First-principles data

With vdW-DF2, we obtain for ZnSnAsSb [I2_12_12_1, #24] a volume of the unit cell of 518.4 Å³ and a number of atoms in the cell of 16. Calculations on Ru5Si [P2/m, #10] with PET-MAD-S 1.6 (machine-learned potential) yield a volume of the unit cell of 80.36 Å³ and a number of atoms in the cell of 6. With r²SCAN, we obtain for MgAs2 [I4_122, #98] a volume of the unit cell (12 atoms) of 290.4 Å³ and a volume per atom of 24.20 Å³. Calculations on Zr2AlN [P63/mmc] with PBEsol yield a volume of the unit cell of 128.7 Å³ and a number of atoms in the cell of 8.